r2SCAN meta-GGA predicts that monoclinic Sr3UZr2N6 (C2/m, monoclinic) has a density of electronic states at εF of 0.22 per eV per atom.
r2SCAN meta-GGA gives type-II clathrate Na3Si17 a density of electronic states at εF of 0.28 per eV per atom.
r2SCAN meta-GGA predicts that hexagonal Sc8NiIn3 (P6_3mc, hexagonal) has a density of electronic states at εF of 0.52 per eV per atom.
r2SCAN meta-GGA predicts that tetragonal TiTa2Ru5B2 (P4/mbm, tetragonal) has a density of electronic states at εF of 0.22 per eV per atom.
r2SCAN meta-GGA gives tetragonal Nb6MoZn (I4/mmm, tetragonal) a density of electronic states at εF of 1.10 per eV per atom.
r2SCAN meta-GGA gives LaYPtAu (Amm2) a density of electronic states at εF of 0.65 per eV per atom.
r2SCAN meta-GGA predicts that orthorhombic Ca2YAgAu2In3 (Amm2, orthorhombic) has a density of electronic states at εF of 0.62 per eV per atom.
r²SCAN+rVV10 gives orthorhombic Rb2Pt3CmS6 (Fmmm, orthorhombic) a density of electronic states at εF of 0.17 per eV per atom.